DFT results

With MACE-MPA-0 (machine-learned potential), we obtain for NiCu5Sn2 (Amm2) a polycrystalline shear modulus in the Voigt-Reuss-Hill approximation of 39.69 GPa, an aggregate Young's modulus Y (VRH) of 106.7 GPa, a polycrystalline Poisson's ratio ν (Hill average) of 0.344, a polycrystalline P-wave velocity of 4.311 km s⁻¹, a S-wave velocity of the polycrystalline material of 2.102 km s⁻¹ and a θ_D from elastic constants of 290.4 K. With SevenNet-l3i5 (machine-learned potential), we obtain for TaMoCo4 (F-43m) a polycrystalline shear modulus in the Voigt-Reuss-Hill approximation of 94.14 GPa, an aggregate Young's modulus Y (VRH) of 248.0 GPa, an elastic modulus C11 of 324.5 GPa, an elastic modulus C12 of 176.9 GPa, an elastic modulus C44 of 110.8 GPa and a polycrystalline Poisson's ratio ν (Hill average) of 0.317. With PET-MAD-S 1.6+D3(BJ) (machine-learned potential), we obtain for Cu2TeI6 (R-3) a polycrystalline shear modulus in the Voigt-Reuss-Hill approximation of 9.08 GPa, an aggregate Young's modulus Y (VRH) of 23.15 GPa, an elastic modulus C11 of 41.75 GPa, an elastic modulus C12 of 17.73 GPa, an elastic modulus C13 of 6.23 GPa and an elastic modulus C33 of 22.21 GPa. Calculations on Lu2TeS (R-3m) with PET-OMat-S (machine-learned potential) yield a polycrystalline shear modulus in the Voigt-Reuss-Hill approximation of 35.71 GPa, an aggregate Young's modulus Y (VRH) of 93.18 GPa, an elastic modulus C11 of 120.3 GPa, an elastic modulus C12 of 48.55 GPa, an elastic modulus C13 of 62.77 GPa and an elastic modulus C33 of 129.3 GPa.